compound; symmetry; case; observed; theory; remark; result
palladium germanide (Pd5Ge); No. 12; -; -; r2SCAN meta-GGA; -; "shear modulus 46.6 GPa; Young's modulus 128 GPa; Poisson ratio 0.37; density 11.2 g/cm³; hydrostatic bulk modulus 170 GPa; universal anisotropy index 0.91"
TiTaAl2 intermetallic; No. 123; (100) slab, sites: 2; -; RPA, on RPBE's structures; -; adsorption energy of CO in the RPA -1.55 eV
Eu2Ir3Ga9 intermetallic; No. 63; -; -; r2SCAN meta-GGA; -; "mean Bader charge (Eu) 1.28 e; mean Bader charge (Ir) -1.44 e; mean Bader charge (Ga) 0.19 e"
D022 NbGa3; -; uniaxial strain ε = +0.8% along [001]; -; r²SCAN+rVV10; -; "density of states within about 0.2 eV of the Fermi level 0.137 states/eV per atom; energy relative to the unstrained cell 0.756 meV/atom; uniaxial stress, positive in tension 2.047 GPa"
Ta2W2Ru intermetallic; No. 139; neutral Ru antisite on the Ta site (RuTa), 25 atoms per supercell, pure elements as reference; -; HSE06 hybrid DFT; doubtful: it includes the strain energy of another functional's geometry; formation energy 1.51 eV
Ni5Al2; Cccm; -; -; r2SCAN meta-GGA; -; resistivity times mean free path along worst axis 22.9 ×10⁻¹⁶ Ω m²
tetrachlorodiborane(4) (B2Cl4); No. 61; -; -; r²SCAN+rVV10; -; "electrons per atom (filled shells, B 2p) 2.1; electrons per atom (filled shells, Cl 3p) 5.2; band centre from the valence band top (filled shells, Cl 3p) -2.30 eV"
Sr4AgAu3 intermetallic; No. 25; -; -; r2SCAN meta-GGA; -; "colour CIELAB (L*) 74; colour CIELAB (a*) 10; colour CIELAB (b*) 4; colour CIELAB (C*) 11"
RbAsBrF3; No. 2; -; -; r²SCAN shifted to the HSE06 gap; -; "refractive index at long wavelengths 1.70; electronic permittivity 2.87; refractive index at 589 nm 1.73; birefringence at long wavelengths 0.161; birefringence at 589 nm 0.186; Abbe number 27"
Ag2AuSb; P4/mmm; -; -; r2SCAN meta-GGA; -; states at Fermi level with spin-orbit coupling 0.30 per eV per atom
LuZnPO; No. 166; at 300 kelvin; -; r2SCAN meta-GGA; -; "median free path (heat carriers) 44 nm; median speed (heat carriers) 2.4 km/s; median lifetime (heat carriers) 18 ps"
face-centered cubic Ag (111) on top of monoclinic LuTaO4 (010); -; -; -; r²SCAN+rVV10 with HSE06 band edges; this method failed a lab check: a barrier's change between two metals on one substrate; "electron barrier 1.02 eV; hole barrier 4.69 eV"
copper magnesium chromium oxide (Cu3MgCr4O12); No. 204; -; -; r²SCAN+U; -; "nearest neighbours (Cu–O) 1.86 Å; nearest neighbours (Cr–O) 1.93 Å; nearest neighbours (Mg–O) 2.53 Å"
BSe; Fmm2; -; -; HSEsol; -; theoretical band gap 2.64 eV
Co5Ga3Sn2 intermetallic; No. 63; -; -; r2SCAN meta-GGA; -; "mean Bader charge (Co) -0.26 e; mean Bader charge (Ga) 0.24 e; mean Bader charge (Sn) 0.29 e"
CaCO3; P-1; -; "CaCO3 (calcite): refractive index 1.658 (at 589 nm, one index of a birefringent crystal); CaCO3 (calcite, R-3c): electronic permittivity 2.683 (in the basal plane, extrapolated from visible refractive index, refractive index dispersion), size of the birefringence 0.172 (at 589 nm)"; HSE06 hybrid DFT; -; "electronic permittivity 2.59; refractive index 1.61; birefringence 0.183; reflectance below the gap 0.055; electronic polarisability 4.96 Å³ per formula unit"
cerium zirconium palladium antimonide (CeZrPd2Sb2); No. 164; -; -; r2SCAN meta-GGA; not the ground state; net magnetic moment 0.21 μB per atom
barium titanium tin oxide (Ba2TiSnO6); No. 225; -; -; r2SCAN meta-GGA; -; formation energy -2.94 eV per atom
a-Sc0.36Al0.35Hf0.29O1.645; -; -; -; r²SCAN+rVV10; a learned potential made the glass; "mean Born charge (Al) 2.91 e; mean Born charge (Hf) 4.73 e; mean Born charge (O) -2.25 e; mean Born charge (Sc) 3.69 e"
Ca2Pd3CuAl4 intermetallic; No. 115; -; -; r2SCAN meta-GGA; -; "permittivity at 633 nm (ε1) -13; permittivity at 633 nm (ε2) 9.2"
lithium uranium oxide (LiU3O8); No. 38; -; -; r²SCAN+U; -; "mean phonon frequency (Li) 375 cm-1; mean phonon frequency (U) 148 cm-1; mean phonon frequency (O) 352 cm-1"
rubidium lanthanum plutonium bromide (RbLaPuBr6); No. 163; -; -; r²SCAN+rVV10; -; electron mass (in the ab plane) 38 m_e
kagome Fe3Sn2; -; paired Fe-on-Sn and Sn-on-Fe antisites, charge: 0; -; r2SCAN meta-GGA; -; energy to exchange two nearby atoms 2.15 eV
Zr3SnO8; P-43m; -; -; r2SCAN meta-GGA; -; lattice thermal conductivity in its best direction at 300 K by the Boltzmann equation in r2SCAN 4.09 W/(m K)